Q: What does DFT (LDA) give for a (10-10) slab of sodium iridium sulfide (NaIrS2) (No. 164) (t_film = 15.7 Å)?
A: The γ_surf is 1.05 J/m².

Task: estimate the r2SCAN+rVV10 result for a (10-2) slab of MoTmO4F (No. 14).
Answer: γ_surf 0.65 J/m²

Task: estimate the DFT-r2SCAN result for a (110) slab of La8Ge5Se (No. 82).
Answer: γ_surf 0.88 J/m²

Task: estimate the MACE-MPA-0 (machine-learned potential) result for a (100) slab of strontium niobium oxide (Sr2NbO4) (No. 139) (t_film = 4.0 Å).
Answer: γ_surf 0.48 J/m²

Task: estimate the PET-OMAD-S (machine-learned potential) result for the (001) surface of ZrAgAl (Cmcm) (10.8 Å film).
Answer: γ_surf 1.46 J/m²

Task: estimate the r2SCAN+rVV10 result for a (3-1-21) slab of Bi3SrBa6RbTe3 (No. 146).
Answer: γ_surf 0.56 J/m²

Task: estimate the DFT-r2SCAN result for a (310) slab of titanium ruthenium boride (Ti3Ru5B2) (No. 127).
Answer: γ_surf 2.67 J/m²

Task: estimate the DFT-r2SCAN result for a (100) slab of cesium mercury antimonide (CsHgSb) (No. 61).
Answer: γ_surf 0.29 J/m²